Calculated properties

1. La4Cu3Ge2O6 [C2/m]: DFT (r2SCAN) mass density 6.84 g cm⁻³, energy relative to competing phases 134 meV atom⁻¹, cohesive energy 5.80 eV atom⁻¹, total DOS at the Fermi energy 0.11 per eV per atom
2. CuMg30AlO32 [P4/mmm]: hybrid DFT (HSE06) mass density 3.73 g cm⁻³, energy relative to competing phases 22 meV atom⁻¹
3. ordered Al0.5In0.5P0.5Sb0.5 [Cm]: hybrid DFT (HSE06) mass density 4.538 g cm⁻³, average nearest-neighbor distance ⟨d_NN⟩ 2.500 Å, cell parameter a 13.92 Å, cell parameter along the b axis 4.248 Å, c 7.404 Å, β angle of the conventional unit cell 99.97 degrees
4. melt-quenched amorphous As29S24Se24Ge23: r²SCAN+rVV10 (remark: a learned potential made the glass) ρ 3.99 g cm⁻³
5. SiGe5 [Imm2]: DFT (r2SCAN) mass density 4.854 g cm⁻³, average nearest-neighbor distance ⟨d_NN⟩ 2.420 Å, cell parameter a 3.982 Å, cell parameter along the b axis 11.94 Å, c 5.630 Å, average Si-site bond length (4 nearest neighbors) 2.408 Å
6. BaLa5Ga3 [P4bm]: DFT (r2SCAN) mass density 5.67 g cm⁻³, energy relative to competing phases 41 meV atom⁻¹, cohesive energy 3.81 eV atom⁻¹, total DOS at the Fermi energy 0.80 per eV per atom
7. a-W55Mo45: DFT (r2SCAN) (remark: a learned potential made the glass) ρ 14.688 g cm⁻³, mean coordination number ⟨r⟩ 13.005, average nearest-neighbor bond length 2.891 Å, ΔE_f 0.375 eV atom⁻¹
8. Ca2CdO3 [Fddd]: r²SCAN+rVV10 mass density 4.99 g cm⁻³, energy relative to competing phases 0 meV atom⁻¹, cohesive energy 5.02 eV atom⁻¹
9. ScMgZrNb2Al5 [R-3m]: DFT (r2SCAN) mass density 4.48 g cm⁻³, energy relative to competing phases 51 meV atom⁻¹, cohesive energy 4.62 eV atom⁻¹, total DOS at the Fermi energy 0.47 per eV per atom
10. full-Heusler ScCo2Ge: DFT (r2SCAN) mass density 7.43 g cm⁻³, cohesive energy 4.75 eV atom⁻¹, total DOS at the Fermi energy 0.23 per eV per atom
11. IrPt5Ni3 [P31m]: DFT (r2SCAN) mass density 17.71 g cm⁻³, average nearest-neighbor distance ⟨d_NN⟩ 2.581 Å, cell parameter a 4.716 Å, c 6.544 Å, average Pt-site bond length (12 nearest neighbors) 2.732 Å
12. YAgTa2Te6 [P-1]: r²SCAN+rVV10 mass density 7.91 g cm⁻³, energy relative to competing phases 48 meV atom⁻¹, cohesive energy 4.56 eV atom⁻¹, total DOS at the Fermi energy 0.35 per eV per atom
13. Bi2SbTe5 [C2/m]: r²SCAN+rVV10 mass density 7.09 g cm⁻³, energy relative to competing phases 17 meV atom⁻¹, cohesive energy 2.74 eV atom⁻¹
14. V3B2 [P4/mbm]: DFT (r2SCAN) mass density 5.93 g cm⁻³, energy relative to competing phases -61 meV atom⁻¹, cohesive energy 6.08 eV atom⁻¹, total DOS at the Fermi energy 0.31 per eV per atom; vs observed: density 5.75 g/cm³ (tetragonal, theoretical (X-ray) density)
15. Mg3Co2Ru [P-3m1]: DFT-PBEsol mass density 5.65 g cm⁻³, energy relative to competing phases 266 meV atom⁻¹, total DOS at the Fermi energy 0.53 per eV per atom
16. amorphous Si70Al13Zr9Y8 oxynitride with 38% N: r²SCAN+rVV10 (remark: a learned potential made the glass) ρ 3.30 g cm⁻³
17. Co2Se3 [R-3]: DFT-PBEsol mass density 7.335 g cm⁻³, average nearest-neighbor distance ⟨d_NN⟩ 2.344 Å, cell parameter a 6.091 Å, c 15.00 Å, average Co-site bond length (6 nearest neighbors) 2.371 Å
18. OsSn2 [Cmce]: r²SCANh mass density 11.51 g cm⁻³, energy relative to competing phases 172 meV atom⁻¹
19. Sr5CaCu12Si6Se24 [C2]: DFT (LDA) mass density 5.27 g cm⁻³, energy relative to competing phases 46 meV atom⁻¹
20. YbCd4O(BO3)3 [Cm]: DFT (r2SCAN) mass density 6.39 g cm⁻³
21. GdCo3 [R-3m]: DFT (r2SCAN) mass density 9.33 g cm⁻³; vs observed: density 9.26 g/cm³
22. Ag2Al2GeS6 [C2/m]: DFT (r2SCAN) mass density 3.98 g cm⁻³
23. Sc3As2 [Pnma]: DFT (r2SCAN) mass density 4.60 g cm⁻³, energy relative to competing phases 9 meV atom⁻¹, cohesive energy 4.87 eV atom⁻¹, total DOS at the Fermi energy 0.64 per eV per atom
24. RbZnBi [P63/mmc]: r²SCAN+rVV10 mass density 5.67 g cm⁻³, energy relative to competing phases -31 meV atom⁻¹, cohesive energy 2.05 eV atom⁻¹, total DOS at the Fermi energy 0.02 per eV per atom
25. AgCuIn2 [P-6m2]: DFT (r2SCAN) mass density 8.673 g cm⁻³, average nearest-neighbor distance ⟨d_NN⟩ 2.797 Å, cell parameter a 3.185 Å, c 8.738 Å, average Ag-site bond length (12 nearest neighbors) 3.081 Å
26. NiFeV4O12 [P2/m]: DFT (r2SCAN) mass density 4.24 g cm⁻³, energy relative to competing phases 32 meV atom⁻¹, cohesive energy 5.71 eV atom⁻¹, total DOS at the Fermi energy 0.20 per eV per atom
27. a-Fe39Co31B20Si10: DFT (r2SCAN) (remark: a learned potential made the glass) ρ 7.34 g cm⁻³
28. K2NpPu2S6 [C2/m]: r²SCAN+rVV10 mass density 5.23 g cm⁻³
29. YTh2GeSi4 [Fdd2]: hybrid DFT (HSE06) mass density 7.09 g cm⁻³, energy relative to competing phases 5 meV atom⁻¹
30. Sc3InSe4 [Pmm2]: r²SCAN+rVV10 mass density 5.04 g cm⁻³, energy relative to competing phases 39 meV atom⁻¹, cohesive energy 4.96 eV atom⁻¹, total DOS at the Fermi energy 0.33 per eV per atom
31. amorphous Ta72Si17Ba11 oxide: r²SCAN+rVV10 (remark: a learned potential made the glass) ρ 6.531 g cm⁻³, Young's modulus 78.233 GPa, mean coordination of the cations 5.705, average nearest-neighbor bond length 2.072 Å, ΔE_f -3.064 eV atom⁻¹
32. NiPdF6 [Fm-3m]: r²SCAN+U mass density 3.96 g cm⁻³